Calculated properties

monoclinic CaAu3Si2 (space group C2/m) by r2SCAN -> cell volume V 463.7 Å³, number of formula units Z 4
IrPt2NiAl4 (space group Fmm2) by r2SCAN -> conventional cell volume 434.9 Å³, number of formula units Z 4, volume per atom 13.59 Å³
tetragonal Co4Zn3Sn (space group I4/mmm) by PBEsol -> volume of the conventional unit cell 193.6 Å³, number of formula units Z 2
triclinic KBiCl4 (space group P-1) by r2SCAN+rVV10 -> unit cell volume (Z = 2) 337.0 Å³
OsSe2 (space group Pa-3) by r2SCAN -> cell volume V (12 atoms) 213.5 Å³
monoclinic HfGeZrTiO8 (space group P2) by SevenNet-l3i5 (machine-learned potential) -> volume of the conventional unit cell 154.4 Å³, number of atoms in the cell 12, volume per atom 12.87 Å³
Ru3Co2Al5 (space group P2/m) by SevenNet-0 (machine-learned potential) -> unit-cell volume 129.3 Å³, number of atoms in the cell 10, volume per atom 12.93 Å³
CaMgPtGa (space group Cmc21) by r2SCAN -> cell volume 329.6 Å³, number of atoms in the cell 16
monoclinic lithium hafnate (space group C2/c) by MACE-MPA-0+D3(BJ) (machine-learned potential) -> conventional cell volume (Z = 4) 234.2 Å³
Mg2Pb4S5Se (space group P3m1) by PBE -> unit cell volume (12 atoms) 381.1 Å³, volume per atom 31.76 Å³
orthorhombic VIn3O4Cl4 (space group Fmm2) by BEEF-vdW -> unit cell volume 974.0 Å³, number of formula units Z 4, volume per atom 20.29 Å³
monoclinic cadmium metastannate (space group C2/m) by MACE-MPA-0 (machine-learned potential) -> volume of the conventional unit cell 289.7 Å³, number of atoms in the cell 20
Hg2Te2O7 (space group Imm2) by r2SCANh -> volume of the conventional unit cell (Z = 4) 596.2 Å³, volume per atom 13.55 Å³
orthorhombic SrSn3Se4 (space group Cmmm) by r2SCAN-L -> conventional cell volume (16 atoms) 458.8 Å³
rhombohedral Rh4As4Se3S (space group R3) by HSE06 -> unit-cell volume (hexagonal axes) 614.2 Å³, number of formula units Z 3
cubic Zr3MnO (space group Pm-3m) by HSE06 -> conventional cell volume (5 atoms) 88.22 Å³